Calculated properties

Calculations on monoclinic Cr₃AlO₆ in P2 with r²SCAN+U yield a volume of the unit cell (Z = 2) of 188.2 Å³.
Calculations on RbBaSrO6Br in R3m with r²SCAN+D3(BJ) yield a unit cell volume (hexagonal axes) of 507.2 Å³, a number of formula units Z of 3 and a volume per atom of 16.91 Å³.
Calculations on orthorhombic Ir₂Ti₄Si₃Ge in Imma with r²SCAN yield a unit cell volume of 592.3 Å³ and a number of formula units Z of 4.
With r²SCAN, we obtain for tetragonal Bi₂Pd a unit-cell volume (6 atoms) of 151.4 Å³.
Calculations on orthorhombic AgPuNa₂Sb₂ in Pmc2₁ with r²SCAN+rVV10 yield a conventional cell volume (Z = 2) of 314.9 Å³.
With r²SCAN, we obtain for orthorhombic Ta₂InSe₄ in Imm2 a volume of the conventional unit cell (Z = 2) of 348.6 Å³.
Calculations on orthorhombic SnGeO₄ in Cmmm with r²SCAN yield a unit cell volume of 128.6 Å³, a number of formula units Z of 2 and a volume per atom of 10.72 Å³.
Calculations on cubic PbIrNb in F4̄3m with optB88-vdW yield a unit-cell volume (12 atoms) of 258.3 Å³.
Calculations on trigonal ThBi₄O₁₂ in P3̄1m with r²SCAN+rVV10 yield a unit cell volume (17 atoms) of 261.8 Å³.
With rev-vdW-DF2, we obtain for monoclinic PtWTe₄ in Cm a unit-cell volume of 314.3 Å³ and a number of formula units Z of 2.
With r²SCAN+rVV10, we obtain for monoclinic TlSbP₂Se₆ in P2₁ a unit cell volume (Z = 2) of 536.8 Å³.
Calculations on rhombohedral BiY₄Te₃ in R3̄m with r²SCAN+D4 yield a cell volume (hexagonal axes, Z = 3) of 710.2 Å³.
Calculations on alpha-cristobalite-like carbon dioxide with PET-MAD-S 1.6 (machine-learned potential) yield a unit cell volume (Z = 4) of 89.48 Å³.
With r²SCAN, we obtain for MoWIn2O8 in P-1 a volume of the unit cell of 146.0 Å³, a number of formula units Z of 1 and a volume per atom of 12.17 Å³.
Calculations on tetragonal Ni₂PdGe₂Si in P4mm with OFR2 yield a unit-cell volume (Z = 1) of 82.74 Å³.
With PBE, we obtain for trigonal Sn₂Pt in P31m a volume of the conventional unit cell of 210.3 Å³ and a number of formula units Z of 3.
Calculations on orthorhombic Pt₃PdTi₂ in Cmmm with r²SCAN yield a unit cell volume of 181.6 Å³ and a number of formula units Z of 2.
Calculations on tetragonal Zr₂SrBaO₆ in P4/mmm with PBEsol yield a cell volume V (10 atoms) of 144.2 Å³.
With r²SCAN, we obtain for LiTbGe in P-62m a unit cell volume (Z = 3) of 184.8 Å³.
With PET-OMAD-S (machine-learned potential), we obtain for monoclinic ZrCu₂Te₃ in C2/m a unit-cell volume of 580.3 Å³ and a number of atoms in the cell of 24.
With PET-OMAD-S (machine-learned potential), we obtain for rutile titanium dioxide a unit cell volume (Z = 2) of 61.90 Å³.
With r²SCAN, we obtain for Pt3Ga2Si4 in P-3m1 a unit cell volume of 146.8 Å³, a number of formula units Z of 1 and a volume per atom of 16.31 Å³.
With PBE, we obtain for orthorhombic WCoP in Pnma a volume of the conventional unit cell (Z = 4) of 147.0 Å³.
Calculations on Cu16Mg7CrSn8Te32 in I222 with r²SCAN+rVV10 yield a unit-cell volume of 3764 Å³, a number of atoms in the cell of 128 and a volume per atom of 29.41 Å³.
Calculations on monoclinic Y₆P₃TeSe₂ in C2/m with PET-MAD-S 1.6 (machine-learned potential) yield a volume of the conventional unit cell (Z = 2) of 587.8 Å³.
With EAM (force field), we obtain for monoclinic Pt₄WMo in C2/m a unit-cell volume of 189.0 Å³ and a number of formula units Z of 2.
With rigid-ion Morse (force field), we obtain for orthorhombic ZnMnO₂ in Pmc2₁ a cell volume (Z = 2) of 101.6 Å³.
With MACE-MPA-0 (machine-learned potential), we obtain for monoclinic MoVHf₆Si₄ in C2/m (remark: doubtful: it relaxed to a cell whose proportions differ from the given one's by over 8%) a unit-cell volume of 416.2 Å³, a number of formula units Z of 2 and a volume per atom of 17.34 Å³.
With HSE06, we obtain for tetragonal Zn₄HgCu₁₀Ge₄SiTe₂₀ in I4̄ a cell volume of 2212 Å³ and a number of atoms in the cell of 80.
Calculations on monoclinic Ti₂SnSe₆ in C2/m with r²SCAN+D3(BJ) yield a conventional cell volume of 433.9 Å³ and a number of atoms in the cell of 18.
Calculations on monoclinic Sn₅S₂SeTe₂ in C2/m with r²SCAN yield a unit cell volume (20 atoms) of 561.0 Å³.
Calculations on monoclinic lithium periodate in P2/c with r²SCAN yield a unit cell volume (12 atoms) of 133.6 Å³.